First-principles data

rhombohedral LaCuO<sub>3</sub>(01-12)/hexagonal MoSe<sub>2</sub>(0001) junction by r²SCAN+rVV10 → shortest distance across 1.71 Å, interface dipole 1.90 eV
thorite (ThSiO<sub>4</sub>) by r2SCAN meta-GGA → mean Bader charge (Th) 2.89 e, mean Bader charge (Si) 3.31 e, mean Bader charge (O) -1.55 e
PtHf<sub>2</sub>Se<sub>6</sub> in P-3m1 by HSE06+D3(BJ) → computed band gap 0.3 eV
MgF<sub>2</sub> in Pbcn, V<sub>F</sub> defect by r²SCAN with HSE06 band edges → emission width at 300 K (hole capture at charge 0) 0.89 eV
Mn<sub>3</sub>Ca<sub>2</sub>O<sub>8</sub> in C2/m by Boltzmann equation in r²SCAN+U → share of the lattice thermal conductivity that is tunnelling between modes at 300 K by the Boltzmann equation in r2SCAN+U 1.76 %, mean width of the phonons, as a share of their frequency, at 300 K by the Boltzmann equation in r2SCAN+U 0.77 %
Sc<sub>2</sub>Sn<sub>2</sub>S<sub>5</sub> in P-3m1 by SOGGA (remark: doubtful: it includes the strain energy of another functional's geometry) → formation energy -1.2 eV/atom
Pt<sub>17</sub>Co<sub>12</sub> in I-43m by r2SCAN meta-GGA → formation energy -0.1 eV/atom
Sn<sub>3</sub>Ni<sub>3</sub>Li<sub>4</sub>Sb<sub>2</sub>O<sub>16</sub> in Cm by r²SCAN+U → shear modulus 73 GPa, Young's modulus 185 GPa
HfScLuO<sub>5</sub> in Cmc2<sub>1</sub>, Zr<sub>Hf</sub> defect, substituted fraction x = 1/4 by r²SCANh → computed widest gap near the Fermi level 6.081 eV, computed gap between filled and empty levels 6.081 eV
Hf2MnCo2Al5 in P4/mbm by r2SCAN meta-GGA → mean Bader basin volume (Hf) 14.8 Å³, mean Bader basin volume (Mn) 16.1 Å³, mean Bader basin volume (Co) 23.3 Å³, mean Bader basin volume (Al) 11.9 Å³
Ag<sub>2</sub>Sc<sub>3</sub>Mg in P4/mmm by HSE06 hybrid DFT → computed band gap 0.0 eV
tetragonal Ti<sub>5</sub>Te<sub>4</sub>(110)/cubic KCl(100) junction by r²SCAN+rVV10 (remark: this method failed a lab check: work of separation) → work of separation 0.262 J/m²
Be<sub>3</sub>Ni in Immm, spin-orbit: if heavy by isotropic Eliashberg theory in r²SCAN → superconducting temperature by isotropic Eliashberg theory in r2SCAN, with any correction for spin-orbit coupling 0.0 K
CdSc<sub>2</sub>O in R-3m by r2SCAN meta-GGA → volume 17 Å³/atom
SnIn<sub>2</sub>Pd<sub>5</sub> in I4/mmm by r2SCAN meta-GGA → resistivity times mean free path along worst axis 11.8 ×10⁻¹⁶ Ω m²
amorphous titanium silicon tantalum niobium oxide (Si/(Ti+Si+Ta+Nb) = 0.26, Ta/(Ti+Si+Ta+Nb) = 0.25, Nb/(Ti+Si+Ta+Nb) = 0.19) by r²SCAN+rVV10 (remark: a learned potential made the glass) → density 4.401 g/cm³, Young's modulus 75.822 GPa, mean coordination of the cations 5.011, mean bond length 1.856 Å, formation energy -3.029 eV/atom